Computed values

Na2HgSe2 (I4/mmm) was studied in r2SCAN+rVV10, where its shortest Hg–Se bond length equals 2.43 angstrom and its shortest Na–Se bond length equals 2.98 angstrom. AgScSbS4 (Imma) was studied in r2SCAN meta-GGA, where its shortest Ag–S bond length equals 2.49 angstrom, its shortest Sc–S bond length equals 2.59 angstrom and its shortest Sb–S bond length equals 2.60 angstrom. RbAsH2 (Pmmn) was studied in r2SCAN meta-GGA, where its shortest As–H bond length equals 1.52 angstrom and its shortest Rb–H bond length equals 3.00 angstrom. Within r2SCAN meta-GGA, PtAu2Zn3 (P4/mmm) is found to have a shortest Pt–Zn bond length of 2.65 angstrom and a shortest Au–Zn bond length of 2.75 angstrom. Within r2SCAN meta-GGA, Ti6Al2O (Fm-3m) is found to have a shortest Ti–O bond length of 2.11 angstrom and a shortest Ti–Al bond length of 2.88 angstrom. Ag4Zn7Al (Cm) was studied in r2SCAN meta-GGA, where its shortest Ag–Zn bond length equals 2.53 angstrom, its smallest zinc–zinc separation d_min equals 2.60 angstrom, its shortest Ag–Al bond length equals 2.69 angstrom and its shortest Zn–Al bond length equals 2.69 angstrom. UIrSi3 (I4mm) was studied in r2SCAN meta-GGA, where its shortest Ir–Si bond length equals 2.35 angstrom and its shortest U–Si bond length equals 3.07 angstrom. W6Mo2Cr (Fmmm) was studied in r2SCAN meta-GGA, where its shortest W–Cr bond length equals 2.69 angstrom and its shortest W–Mo bond length equals 2.69 angstrom. Within r2SCAN meta-GGA, ZnAlON (Pca2_1) is found to have a shortest Al–N bond length of 1.79 angstrom, a shortest Al–O bond length of 1.82 angstrom and a shortest Zn–N bond length of 1.94 angstrom. Within r2SCAN meta-GGA, Cs2TiH4F10 (P2_1/c) is found to have a shortest H–F bond length of 0.96 angstrom, a shortest Ti–F bond length of 1.85 angstrom and a shortest Cs–F bond length of 3.09 angstrom. Within r2SCAN meta-GGA, Ca2RhZn3 (P63/mmc) is found to have a smallest zinc–zinc separation d_min of 2.60 angstrom, a shortest Rh–Zn bond length of 2.70 angstrom and a shortest Ca–Rh bond length of 3.14 angstrom. Zr3FeCo8 (R3m) was studied in r2SCAN meta-GGA, where its smallest cobalt–cobalt separation d_min equals 2.40 angstrom, its shortest Zr–Co bond length equals 2.73 angstrom and its shortest Fe–Co bond length equals 2.76 angstrom. Within r2SCAN meta-GGA, MgIrPdGa (Pmmm) is found to have a shortest Ir–Ga bond length of 2.62 angstrom and a shortest Mg–Pd bond length of 2.62 angstrom. Na3Tl3PuI8 (R-3m) was studied in r2SCAN+U, where its shortest Na–I bond length equals 3.25 angstrom, its shortest Pu–I bond length equals 3.26 angstrom and its shortest Tl–I bond length equals 3.52 angstrom. Within r2SCAN meta-GGA, YVS3 (Pnma) is found to have a shortest V–S bond length of 2.42 angstrom and a shortest Y–S bond length of 2.72 angstrom. PdPtBr5 (C2/m) was studied in r2SCAN+rVV10, where its shortest Pd–Br bond length equals 2.45 angstrom and its shortest Pt–Br bond length equals 2.47 angstrom. C10H12Br2O2 (P-1) was studied in r2SCAN+rVV10, where its shortest C–H bond length equals 1.08 angstrom, its shortest C–O bond length equals 1.36 angstrom, its smallest carbon–carbon separation d_min equals 1.39 angstrom and its shortest C–Br bond length equals 2.01 angstrom.